Calculated properties

r2SCAN+rVV10 with HSE06 band edges predicts that 4H-CdBr₂(0001) [4H polytype] with a zircon-type ZrSiO₄(100) overlayer has a band offset VBM(ZrSiO₄) − VBM(CdBr₂) of -1.01 eV and a band offset CBM(ZrSiO₄) − CBM(CdBr₂) of 1.59 eV.
r2SCAN+rVV10 with HSE06 band edges predicts that cubic Si(110) with a tetragonal CuAlS₂(110) overlayer, fit 2 has a band offset VBM(CuAlS₂) − VBM(Si) of -1.24 eV and a band offset CBM(CuAlS₂) − CBM(Si) of 0.783 eV.
r2SCAN+rVV10 with HSE06 band edges gives F-43m GaAs(110) on R-3 CaPtF6(01-12) a band offset VBM(GaAs) − VBM(CaPtF₆) of 3.93 eV and a band offset CBM(GaAs) − CBM(CaPtF₆) of 0.59 eV.
r2SCAN+rVV10 with HSE06 band edges predicts that F-43m BeTe(110) on F-43m YPtSb(110) has a band offset VBM(BeTe) − VBM(YPtSb) of -1.22 eV and a band offset CBM(BeTe) − CBM(YPtSb) of 0.52 eV.
r2SCAN+rVV10 with HSE06 band edges gives Fm-3m NaBr(100) on P4/nmm BaZrN2(001), fit 2 a band offset VBM(NaBr) − VBM(BaZrN₂) of -3.57 eV and a band offset CBM(NaBr) − CBM(BaZrN₂) of -0.211 eV.
r2SCAN+rVV10 with HSE06 band edges gives hexagonal SrP(101̄0) with a cubic Ge(100) overlayer a band offset VBM(Ge) − VBM(SrP) of 0.526 eV and a band offset CBM(Ge) − CBM(SrP) of 0.0611 eV.
r2SCAN+rVV10 with HSE06 band edges gives hexagonal Al₅C₃N(0001) with a trigonal Te(101̄0) overlayer a band offset VBM(Te) − VBM(Al₅C₃N) of 0.353 eV and a band offset CBM(Te) − CBM(Al₅C₃N) of -1.54 eV.
r2SCAN+rVV10 with HSE06 band edges gives tetragonal HgI₂(001) with a rhombohedral GeSb₂Te₄(0001) overlayer a band offset VBM(GeSb₂Te₄) − VBM(HgI₂) of 1.51 eV.
r2SCAN+rVV10 with HSE06 band edges predicts that SiO₂(101) [P4₁2₁2] with a rhombohedral NaNO₃(0001) overlayer has a band offset VBM(NaNO₃) − VBM(SiO₂) of 1.58 eV and a band offset CBM(NaNO₃) − CBM(SiO₂) of -0.85 eV.
r2SCAN+rVV10 with HSE06 band edges gives tetragonal Ga₂Te₅(121) with a rhombohedral RbDyO₂(101̄4) overlayer, fit 2 (remark: 4f levels left out) a band offset VBM(RbDyO₂) − VBM(Ga₂Te₅) of -0.591 eV and a band offset CBM(RbDyO₂) − CBM(Ga₂Te₅) of 2.95 eV.
r2SCAN+rVV10 with HSE06 band edges predicts that tetragonal CuInSe₂(110) with a rhombohedral NaHoS₂(101̄4) overlayer (remark: 4f levels left out) has a band offset VBM(NaHoS₂) − VBM(CuInSe₂) of -1.39 eV and a band offset CBM(NaHoS₂) − CBM(CuInSe₂) of 0.974 eV.
r2SCAN+rVV10 with HSE06 band edges predicts that cubic GeTe(110) with a cubic Ag₂O(110) overlayer, fit 2 has a band offset VBM(Ag₂O) − VBM(GeTe) of -0.923 eV and a band offset CBM(Ag₂O) − CBM(GeTe) of -0.174 eV.